Calculated properties

DFT (r2SCAN) gives ZrIrAuIn (F-43m, no. 216) an average DOS within approximately ±0.2 eV of the Fermi level of 0.587 states/eV per atom and an avg. Fermi velocity v_F of 5.057 10⁵ m/s.
DFT-LDA gives a two-dimensional crystal of TiS₂ (titanium disulphide) (C2/m, no. 12) (1 layer) a cleaving energy of 0.31 J/m2.
DFT (r2SCAN) gives Li2Ca6Mg3ZrS12 (C2/m) a V/N of 20.4 Å³ per atom.
DFT (r2SCAN) gives CaAgGa₂Si (Imm2, no. 44) (on the lattice of CaCuGa2Si) a room-temperature resistivity of 12.2 uOhm cm.
DFT (r2SCAN) gives MoNiB₂ (P2₁/m, no. 11) an optical reflectivity R at 450 nm of 50 %, an optical reflectivity R at 550 nm of 52 %, an optical reflectivity R at 633 nm of 55 % and an optical reflectivity R at 650 nm of 55 %.
r2SCAN+rVV10 predicts that Y₅AuTe₄ (I4/m, no. 87) has a V/N of 28.6 Å³ per atom.
DFT (r2SCAN) predicts that the AlGaN₂(10-10)/NiB interface has an interfacial energy γ of 1.35 J/m2.
hybrid DFT (HSE06) gives Ga on Zr's site next to Ta on Zr's site in monoclinic ZrO2 (P21/c) (remark: some electrons of Ga_Zr–Ta_Zr(-3) may be the host's own; shallow levels aren't counted) a minimum stable defect charge q of -3 e.
DFT (PBEsol) predicts that Au₃Ge (Pm-3m, no. 221) has a minimum optical phonon frequency ω_min at the Γ point (imaginary modes negative) of 48.55 cm-1.
r2SCAN+rVV10 with HSE06 band edges gives a cubic C(100)/tetragonal Sr₄As₂O(001) stack a valence band step from Sr₄As₂O to C of -0.85 eV and a conduction band step from Sr₄As₂O to C of 2.70 eV.
DFT (r2SCAN) predicts that amorphous B60N40 at 2.853 g/cm³ (remark: a learned potential made the glass) has a static dielectric constant ε_0 of 10.7.
DFT (r2SCAN) predicts that Nb₃WS₆ (P6₃22, no. 182) has an elastic tensor component C11 of 216 GPa, an elastic tensor component C12 of 63.2 GPa, an elastic tensor component C13 of 71.0 GPa, an elastic tensor component C33 of 216 GPa and an elastic tensor component C44 of 93.9 GPa.
r2SCANh predicts that Mg₂Hg₂Se₃Te (R3m, no. 160) (+1% biaxial strain in the (11-20) plane) has a V/N of 29.7 Å³ per atom.
DFT (r2SCAN) predicts that CoPd₃In₂Se₆ (P-3m1, no. 164) has an EFG tensor eigenvalue V_zz for Co of 1.87 ×10²¹ V/m², a cobalt electric field gradient (EFG) asymmetry parameter of 0.00, a magnitude of C_Q(Co) of 19.0 MHz, a highest-frequency Co NQR line of 4.08 MHz, an EFG tensor eigenvalue V_zz for In of -6.07 ×10²¹ V/m² and an indium electric field gradient (EFG) asymmetry parameter of 0.00.
r2SCAN+U predicts that FrNiAlF₆ (Imma, no. 74) has a hull distance of 0.0 meV per atom, a ρ of 5.41 g/cc and a heat of formation with spin-orbit effects included of -3.234 eV atom⁻¹.
DFT (r2SCAN) predicts that CaMnHf₂Se₆ (C2, no. 5) has a total magnetic moment per atom of 0.00 μ_B/atom.
r2SCAN+U predicts that Ba₂CuZnFe₂F₁₄ (C2/c, no. 15) has a B_0 of 62 GPa.
DFT (r2SCAN) gives Y7SbS5 (Cmcm) a mean Y Bader volume of 17.1 Å^3, a mean Sb Bader volume of 42.1 Å^3 and a mean S Bader volume of 27.2 Å^3.
DFT (r2SCAN) gives Ti₂W (P-3m1, no. 164) a lattice parameter a of 4.484 Å and a unit-cell parameter c of 2.807 Å.
DFT (r2SCAN) predicts that Ni₂PtZn (P4/mmm, no. 123) has a magnitude of the Ni spin magnetic moment with spin-orbit coupling of 0.67 μB, a magnitude of the Pt spin magnetic moment with spin-orbit coupling of 0.16 μB and a total spin magnetization with SOC of 1.37 μB per formula unit.
DFT (r2SCAN) gives LaHoPdSe₃ (P2₁/m, no. 11) a selenium 4p occupation number per atom of 4.6 and a selenium 4p band centre (filled states only, valence band top at zero) of -3.38 eV.
DFT (r2SCAN) gives ZrAuInGa (Pmmm) a L* value of 79, a CIELAB a* (+ red, − green) of -2, a CIELAB b* (+ yellow, − blue) of 0.00 and a CIELAB chroma C* of 2.
DFT (PBEsol) predicts that Y₂SSeH₂ (P-3m1, no. 164) (remark: without LO-TO splitting) has a top zone-centre optical mode of 1175 cm-1.
r2SCAN+U predicts that MnSb₃(PO₄)₆ (P1, no. 1) has an elastic tensor component C24 of -7.7 GPa, an elastic tensor component C25 of -6.2 GPa, an elastic tensor component C26 of -8.4 GPa, an elastic tensor component C34 of 4.4 GPa, an elastic tensor component C35 of -2.6 GPa and an elastic tensor component C36 of -0.5 GPa.
DFT (r2SCAN) predicts that a neutral Sr-site vacancy (site 1 of 2) in Sr₃GeSe₄ (Pmn2₁, no. 31) (32-atom cell, from the pure elements) has an energy of formation of 4.99 eV.
r2SCAN+rVV10 gives orthorhombic LaRh(010) deposited on cubic BaSnO₃(100), fit 3 a shortest interatomic distance across the interface of 2.58 Å and an interface dipole potential of -0.845 eV.
PET-OMat-S (machine-learned potential) predicts that La2RhCuB2N2 (P-4m2) has a ΔH_f of -0.99 eV atom⁻¹.
r2SCAN+rVV10 gives CuMo6Se6 (C2/m) a plasma frequency of 1.41 eV, a Fermi-surface rms average of v_F of 1.93 ×10⁵ m/s, an electrical resistivity times electron MFP of 60.4 ×10⁻¹⁶ Ω m², a minimum plasma energy ħω_p of 0.67 eV, a Drude plasma energy (maximum over directions) of 2.10 eV and a ρλ product along the best axis of 34.4 ×10⁻¹⁶ Ω m².
hybrid DFT (HSE06) predicts that LiBi₂IrO₆ (P2₁/c, no. 14) has a largest sphere-integrated Ir moment magnitude of 0.79 μB and a largest sphere-integrated O moment magnitude of 0.25 μB.
r2SCAN+U predicts that Rb₃PuO₄ (P2/c, no. 13) has a mean Rb Bader volume of 25.8 Å^3, a mean Pu Bader volume of 15.6 Å^3 and a mean O Bader volume of 16.6 Å^3.
r2SCAN+rVV10 gives a cubic CuI(110)/tetragonal AlInAs₂(112) [zincblende (110)] stack, fit 2 (remark: not checked against measurements) a valence band step from AlInAs₂ to CuI of 0.37 eV and a conduction band step from AlInAs₂ to CuI of 0.78 eV.
DFT (r2SCAN) predicts that Fe₄CoPtSi₂ (P-4m2, no. 115) has a V/N of 11.7 Å³ per atom.